Q: What does r2SCAN, for its lowest face give for orthorhombic BaSi2?
A: The surface formation energy per unit area is 0.48 J m-2 and the surface ionisation potential (IP) of the facet is 3.27 eV.